According to r²SCAN, trigonal Cd₄Hg₂S₃Se₃ [P3m1, trigonal] has a unit cell volume (12 atoms) of 329.3 Å³.

According to r²SCAN, monoclinic NaThO(AsO₄) [C2/c, monoclinic] has a conventional cell volume (32 atoms) of 540.5 Å³.

At the PET-OMat-S (machine-learned potential) level, SrCa2Si [P4/mmm] shows a cell volume (4 atoms) of 138.5 Å³ and a volume per atom of 34.63 Å³.

According to optPBE-vdW, monoclinic CaPb₂SnTe₄ [P2/m, monoclinic] has a conventional cell volume of 278.0 Å³ and a number of formula units Z of 1.

At the r²SCAN level, orthorhombic Rb₄BaCdO₄ [Cmc2₁, orthorhombic] shows a cell volume (Z = 4) of 995.6 Å³ and a volume per atom of 24.89 Å³.

At the GGA-PBEsol level, monoclinic Rb₃LaF₆ [C2/m, monoclinic] shows a cell volume of 448.9 Å³ and a number of atoms in the cell of 20.

At the MACE-MPA-0 (machine-learned potential) level, tetragonal MgFe₄Rh₅ [P4/mmm, tetragonal] shows a volume of the unit cell of 140.4 Å³ and a number of atoms in the cell of 10.

At the optB88-vdW level, monoclinic B₆P₅As [Cm, monoclinic] shows a conventional cell volume of 299.5 Å³ and a number of formula units Z of 2.

At the r²SCAN level, orthorhombic ordered ZrAuAl₁.₅Ga₀.₅ [Fmmm, orthorhombic] shows a unit cell volume (32 atoms) of 556.1 Å³.

At the LDA level, rhombohedral ordered Mg₀.₅Hg₀.₅S [R3m, rhombohedral] shows a cell volume V (hexagonal axes, 12 atoms) of 279.9 Å³.

At the optPBE-vdW level, Ca3Y [P4/mmm] shows a unit cell volume of 154.3 Å³, a number of atoms in the cell of 4 and a volume per atom of 38.57 Å³.

At the r²SCAN level, orthorhombic Re₆Mn₂₃ [Fmm2, orthorhombic] shows a cell volume (Z = 4) of 1564 Å³.

At the HSE06 level, monoclinic Ag₂CuGaF₆ [C2/m, monoclinic] (remark: doubtful: it relaxed to a cell whose proportions differ from the given one's by over 8%) shows a volume of the conventional unit cell of 293.9 Å³ and a number of formula units Z of 2.

At the HSEsol+SOC level, orthorhombic Nb₆AgAu₃ [Amm2, orthorhombic] shows a volume of the conventional unit cell (Z = 2) of 341.5 Å³.

According to GGA-PBE, trigonal AuGaBi₂ [P3m1, trigonal] has a unit cell volume (4 atoms) of 132.5 Å³ and a volume per atom of 33.13 Å³.

According to r2SCAN+rVV10, monoclinic Tl₃Te₂S₄ [C2/c, monoclinic] has a unit-cell volume of 1024 Å³ and a number of atoms in the cell of 36.

According to LDA, orthorhombic SnPbGeSi [Pmm2, orthorhombic] has a unit cell volume of 112.5 Å³ and a number of atoms in the cell of 4.

At the GGA-PBEsol level, trigonal Nb₂Ti₃V₄ [P3̄m1, trigonal] shows a volume of the unit cell (9 atoms) of 136.3 Å³.

At the GGA-PBEsol level, Hf3Cd2HgGa6 [C2/m] shows a unit cell volume of 425.1 Å³ and a number of formula units Z of 2.

At the r²SCAN level, tetragonal BaAlGeF [P4/nmm, tetragonal] shows a unit cell volume of 176.8 Å³ and a number of formula units Z of 2.

At the GGA-PBE level, rhombohedral CoPtNi₂ [R3̄m, rhombohedral] shows a volume of the unit cell (hexagonal axes, Z = 3) of 148.8 Å³ and a volume per atom of 12.40 Å³.

At the PET-OMat-S (machine-learned potential) level, Nb3Co2NiSi3 [P3m1] shows a conventional cell volume (Z = 1) of 137.6 Å³ and a volume per atom of 15.28 Å³.

According to rev-vdW-DF2, orthorhombic ZrTaAu₈ [Cmmm, orthorhombic] has a unit cell volume (Z = 2) of 358.1 Å³.

According to r2SCAN+U+rVV10, tetragonal CsCrCl₃ [I4/mcm, tetragonal] has a unit cell volume (Z = 4) of 519.2 Å³.

At the PET-OMat-S (machine-learned potential) level, monoclinic FeCo₂Te₄ [C2/m, monoclinic] shows a unit cell volume (14 atoms) of 276.5 Å³ and a volume per atom of 19.75 Å³.

According to r²SCAN, hexagonal Cr₂N has a unit cell volume of 86.10 Å³ and a number of atoms in the cell of 9.

At the GGA-PBEsol level, orthorhombic Rh₂CuNiAl₂ [Cmcm, orthorhombic] shows a cell volume of 361.2 Å³ and a number of atoms in the cell of 24.

At the GGA-PBEsol level, monoclinic Pt₈PdAu₃ [C2/m, monoclinic] shows a cell volume of 371.0 Å³ and a number of atoms in the cell of 24.

At the r²SCAN level, orthorhombic MgNiIn [Pnma, orthorhombic] shows a unit cell volume of 225.6 Å³ and a number of atoms in the cell of 12.

According to rev-vdW-DF2, rhombohedral Co₂NF [R3m, rhombohedral] has a unit cell volume (hexagonal axes, Z = 3) of 132.1 Å³.

According to PET-OMat-S (machine-learned potential), orthorhombic Ba₂CuCrF₈ [Fmmm, orthorhombic] has a volume of the conventional unit cell of 835.1 Å³ and a number of formula units Z of 4.

According to r²SCAN, orthorhombic RaSrHf₂O₆ [Imm2, orthorhombic] has a cell volume of 288.6 Å³ and a number of atoms in the cell of 20.